Calculated properties

We ran rev-vdW-DF2 on 1T-TaSe2 in P-3m1 and found that its formation energy is -0.80 eV/atom.
When SrSO$_{3}$ (strontium sulphite) in P2$_{1}$/m, no. 11 is calculated with r²SCAN, the electron density-of-states effective mass is 1.8 m_e, the effective density of states for electrons at T = 300 K is 5.8e+19 per cm³, the energy offset of the second conduction band from the first is 0.05 eV, the effective mass (holes) is 2.8 m_e, the m$_{h}$* (DOS) is 4.5 m_e and the effective density of states in the valence band at 300 K is 2.4e+20 per cm³.
We ran r²SCAN on IrLaSi$_{2}$ in Cmcm, no. 63 and found that its second-order elastic constant C$_{11}$ is 190 GPa, its second-order elastic constant C$_{12}$ is 84.5 GPa, its second-order elastic constant C$_{13}$ is 84.5 GPa, its second-order elastic constant C$_{22}$ is 234 GPa, its second-order elastic constant C$_{23}$ is 104 GPa and its second-order elastic constant C$_{33}$ is 195 GPa.
We ran r²SCAN on Li$_{2}$PtO$_{3}$ (lithium platinate) in C2/m, no. 12 and found that its rms vibrational amplitude of O in the a direction at 298 K is 0.078 angstrom, its √⟨u_b²⟩ of O at 298 K is 0.077 angstrom and its rms vibrational amplitude of oxygen in the c direction at 298 K is 0.078 angstrom.
We ran r²SCAN on TaRbN$_{2}$ in Pna2$_{1}$, no. 33 and found that its r2SCAN high-frequency relative permittivity is 5.27.
When IrMn$_{5}$ in C2/m, no. 12 is calculated with r²SCAN, the worst-axis ρ$_{0λ}$ is 24.9 ×10⁻¹⁶ Ω m².
When CuYPbO$_{3}$ in Cmcm, no. 63 is calculated with r²SCAN, the hole effective mass along the c axis is 0.86 m_e, the m$_{h}$* along b is 1.7 m_e and the m*$_{h}$,a is 2.5 m_e.
When CoNbTi$_{2}$ in P4/mmm, no. 123 is calculated with r²SCAN, the magnetization is 0.16 T and the P(E$_{F}$) is -9 %.
When Ta2NbRu in P4/mmm (-2.25% biaxial strain in the (100) plane) is calculated with HSE06, the density of states within about 0.2 eV of the Fermi energy is 0.417 states/eV per atom, the average Fermi velocity is 6.425 10⁵ m/s, the energy relative to the unstrained structure is 20.54 meV atom⁻¹ and the average in-plane stress (tensile positive) is -8.586 GPa.
When GaCdCuS$_{3}$ in Cm, no. 8 is calculated with r2SCAN shifted to the HSE06 gap, the refractive index at 589 nm for light polarized along b is 2.58, the refractive index at 589 nm for light polarized along a is 2.74 and the n(589 nm, E ⊥ ab) is 2.83.
We ran r²SCAN on Ir$_{6}$YbSi$_{4}$ in P-6m2, no. 187 and found that its Fermi-level density of states g(E$_{F}$) in the presence of SOC is 0.87 per eV per atom.
We ran r²SCAN on Ag$_{4}$RhLa$_{5}$ in P4/mmm, no. 123 and found that its ħω_p is 3.92 eV, its √⟨v_F²⟩ is 4.29 ×10⁵ m/s, its ρλ is 14.7 ×10⁻¹⁶ Ω m², its lowest plasma frequency ω$_{p}$ is 3.52 eV, its maximum plasma frequency is 4.10 eV and its ρ$_{0λ}$ along the best axis is 13.4 ×10⁻¹⁶ Ω m².
When Ni$_{4}$Ca$_{3}$Ge$_{4}$ in I-43m, no. 217 is calculated with r²SCAN, the avg. Bader vol. (Ca) is 13.9 Å³, the avg. Bader vol. (Ni) is 14.9 Å³ and the avg. Bader vol. (Ge) is 23.1 Å³.
When GaPd$_{5}$Y$_{2}$ in I4mm, no. 107 is calculated with r²SCAN, the worst-axis ρ$_{0λ}$ is 30.6 ×10⁻¹⁶ Ω m².
When SrScBS4 in P21/m is calculated with r²SCAN, the formation energy is -1.63 eV/atom.
When VAlO$_{3}$ in P2$_{1}$/m, no. 11 (at 600 K) is calculated with r2SCAN+U, the frequency below which phonons contribute 50% of κ$_{L}$ in 100 nm grains is 147 cm^-1 and the frequency below which phonons contribute 90% of κ$_{L}$ in 100 nm grains is 379 cm^-1.